Simulation summary

tetragonal Mg4AuGa3 (P4/mmm) by DFT-r2SCAN => states at Fermi level with spin-orbit coupling 0.29 per eV per atom
RhPt8Ga6 (R-3) by DFT-r2SCAN => states at Fermi level with spin-orbit coupling 0.35 per eV per atom
tetragonal LaOs2Al2B (P4/mmm) by DFT-r2SCAN => states at Fermi level with spin-orbit coupling 0.32 per eV per atom, cohesive energy with spin-orbit coupling 6.04 eV/atom
orthorhombic Y2Ir5Zn5 (Pmmm) by DFT-r2SCAN => states at Fermi level with spin-orbit coupling 0.59 per eV per atom, cohesive energy with spin-orbit coupling 4.46 eV/atom
trigonal Zr2Ni4AlSb (P-3m1) by DFT-r2SCAN => states at Fermi level with spin-orbit coupling 0.55 per eV per atom
Ho5NiSb2 (Pnma) by r²SCAN+rVV10 (remark: 4f levels left out) => states at Fermi level with spin-orbit coupling 0.56 per eV per atom
orthorhombic PdPt3Cu2 (Fddd) by DFT-r2SCAN => states at Fermi level with spin-orbit coupling 0.94 per eV per atom
tetragonal Pd8Au (I4/mmm) by DFT-r2SCAN => states at Fermi level with spin-orbit coupling 1.65 per eV per atom
monoclinic Ni4Rh3Ir (C2/m) by DFT-r2SCAN => states at Fermi level with spin-orbit coupling 1.20 per eV per atom, cohesive energy with spin-orbit coupling 5.01 eV/atom
Ti2Pt3Cu2 (C2/m) by DFT-r2SCAN => states at Fermi level with spin-orbit coupling 0.48 per eV per atom, cohesive energy with spin-orbit coupling 5.32 eV/atom
tetragonal Ni5PdPt4 (P4/mmm) by DFT-r2SCAN => states at Fermi level with spin-orbit coupling 1.04 per eV per atom
tetragonal FeCoPt (I4mm) by DFT-r2SCAN => states at Fermi level with spin-orbit coupling 0.53 per eV per atom, cohesive energy with spin-orbit coupling 4.99 eV/atom
orthorhombic Y3Au (Pnma) by DFT-r2SCAN => states at Fermi level with spin-orbit coupling 0.93 per eV per atom
monoclinic Ba6S5I (C2/m) by r²SCAN+rVV10 => states at Fermi level with spin-orbit coupling 0.23 per eV per atom
tetragonal HfZr12Zn3 (P4/mmm) by DFT-r2SCAN => states at Fermi level with spin-orbit coupling 0.89 per eV per atom, cohesive energy with spin-orbit coupling 4.92 eV/atom
orthorhombic Pt2GaCrO8 (Cmmm) by DFT-r2SCAN => states at Fermi level with spin-orbit coupling 0.31 per eV per atom
VRhPtZn (P4mm) by DFT-r2SCAN => states at Fermi level with spin-orbit coupling 0.38 per eV per atom, cohesive energy with spin-orbit coupling 4.68 eV/atom
Na3Pa2ZrSe6 (C2/m) by DFT-r2SCAN => states at Fermi level with spin-orbit coupling 0.41 per eV per atom
orthorhombic La3IrSe2 (Fddd) by r²SCAN+rVV10 => states at Fermi level with spin-orbit coupling 0.52 per eV per atom
orthorhombic ScMg5Pt6 (Cmmm) by DFT-r2SCAN => states at Fermi level with spin-orbit coupling 0.24 per eV per atom, cohesive energy with spin-orbit coupling 4.57 eV/atom
tetragonal TiTa5Nb4 (P4/mmm) by DFT-r2SCAN => states at Fermi level with spin-orbit coupling 1.28 per eV per atom, cohesive energy with spin-orbit coupling 6.74 eV/atom
monoclinic BiRe2O6 (C2/c) by DFT-r2SCAN => states at Fermi level with spin-orbit coupling 0.28 per eV per atom
ThPt2 (I4/mmm) by DFT-r2SCAN => states at Fermi level with spin-orbit coupling 0.31 per eV per atom
Ag6Au5 (C2/m) by DFT-r2SCAN => states at Fermi level with spin-orbit coupling 0.26 per eV per atom
La3Fe2Sn7 (Cmmm) by DFT-r2SCAN => states at Fermi level with spin-orbit coupling 0.55 per eV per atom
tetragonal Ti5In2Sn (I4/mmm) by DFT-r2SCAN => states at Fermi level with spin-orbit coupling 0.61 per eV per atom
MgMnPt6 (P4/mmm) by DFT-r2SCAN => states at Fermi level with spin-orbit coupling 0.75 per eV per atom, cohesive energy with spin-orbit coupling 5.02 eV/atom
monoclinic Sc4Te5Se (C2/m) by r²SCAN+rVV10 => states at Fermi level with spin-orbit coupling 0.17 per eV per atom
orthorhombic HfAu2Zn8 (Immm) by DFT-r2SCAN => states at Fermi level with spin-orbit coupling 0.26 per eV per atom
orthorhombic Zr3Pt3ZnAl2 (Amm2) by DFT-r2SCAN => states at Fermi level with spin-orbit coupling 0.53 per eV per atom, cohesive energy with spin-orbit coupling 5.61 eV/atom
InHf3N2 (P63/mmc) by DFT-r2SCAN => states at Fermi level with spin-orbit coupling 0.39 per eV per atom
trigonal Rh2In2Sn (P-3m1) by DFT-r2SCAN => states at Fermi level with spin-orbit coupling 0.41 per eV per atom